Calculated properties

tetragonal Ca2YRh4Sb3 in P-4m2; r²SCAN; L* 73; CIELAB a* 2; b* 1; C* value in CIELAB color space 3